Crystal, Symmetry, Theory, Reflectance at 450 nm [%], Reflectance at 550 nm [%], Reflectance at 633 nm [%], Reflectance at 650 nm [%]
La3Ni2Cu3, Cmcm, r²SCAN, 54, 56, 58, 59